DFT results

- AgAu4Sr2Zn3 in P-4m2, No. 115: r2SCAN meta-GGA strontium electric field gradient (V_zz) 0.95 ×10²¹ V/m², quadrupole asymmetry parameter for strontium 0.69, size of the Sr NMR quadrupolar coupling C_Q 7.02 MHz, Sr NQR frequency ν_NQR (highest line) 1.12 MHz, silver electric field gradient (V_zz) 3.40 ×10²¹ V/m², quadrupole asymmetry parameter for silver 0.00
- amorphous Si2N2O, interstitial Mg: HSE06 hybrid DFT (remark: this method failed its lab check in oxides; a learned potential made the glass; the carrier often lies away from the defect) SD of the (+2/+1) level above E_V over sites 0.30 eV, SD of the (+1/0) level above E_V over sites 0.56 eV
- Ag2As2Ba in I4/mmm, No. 139, (1 0 1) surface plane, terminated by As over Ag: r2SCAN meta-GGA isotropic part of the surface stress tensor (positive for tension) 1.0 N/m
- Ge3NdNi in Cmmm, No. 65: r2SCAN meta-GGA average Bader volume per Nd atom 19.5 Å^3, average Bader volume per Ni atom 14.1 Å^3, average Bader volume per Ge atom 19.9 Å^3
- Br4Cs2Hg2Sn in I4/mmm, No. 139: r2SCAN+rVV10 ω_p 0.76 eV, RMS Fermi velocity 5.01 ×10⁵ m/s, ρ_0 × λ 471 ×10⁻¹⁶ Ω m², smallest principal plasma frequency 0.34 eV, highest plasma frequency ω_p in any direction 1.23 eV, resistivity scaling figure of merit ρλ for the best axis 200 ×10⁻¹⁶ Ω m²
- Al2MgN4Si in Pc, No. 7, face: (0 1 0): a search for surface states (r2SCAN) computed total extent of surface states into the band gap 1.78 eV, computed energy by which filled surface states extend into the bandgap 0.56 eV, computed band gap narrowing due to unoccupied surface states 1.21 eV
- SrSc3(BO3)4 in R32: r2SCAN meta-GGA 3d-projected electron count per Sc site in the occupied bands 1.1, centre of gravity of the occupied Sc 3d states with respect to the Fermi energy -3.08 eV, 2p-projected electron count per B site in the occupied bands 1.0, centre of gravity of the occupied B 2p states with respect to the Fermi energy -4.24 eV, 2p-projected electron count per O site in the occupied bands 4.9, centre of gravity of the occupied O 2p states with respect to the Fermi energy -2.59 eV
- BaCa2Mg3 in P4/mmm: r2SCAN meta-GGA computed bandgap 0.00 eV